Calculated properties

Q: What does DFT (r2SCAN) give for Ti on InAs(001)?
A: The energy per unit interface area is -0.983 J m-2.

Q: What does DFT (r2SCAN) give for a TaB2 contact on CdS(0001)?
A: The energy per unit interface area is 0.180 J m-2.

Task: estimate the DFT (r2SCAN) result for HfPt3 on 6H-SiC(0001).
Answer: energy per unit interface area 1.58 J m-2

Task: estimate the DFT (r2SCAN) result for an IrGe contact on ZnS(001).
Answer: energy per unit interface area 1.44 J m-2

Q: What does DFT (r2SCAN) give for a V3Rh contact on AlGaAs2(001)?
A: The energy per unit interface area is 0.79 J m-2.

Q: What does DFT (r2SCAN) give for a Ni2Si contact on Si(001), with interfacial H?
A: The energy per unit interface area is 1.14 J m-2.

Task: estimate the DFT (r2SCAN) result for a PdTe contact on BP(001).
Answer: energy per unit interface area 0.72 J m-2

Task: estimate the DFT (r2SCAN) result for a Pb contact on diamond(111).
Answer: energy per unit interface area 3.73 J m-2

Task: estimate the DFT (r2SCAN) result for a V2AlC contact on ZnO(0001).
Answer: energy per unit interface area -2.32 J m-2

Task: estimate the DFT (r2SCAN) result for HfN on Ge(111).
Answer: energy per unit interface area 1.69 J m-2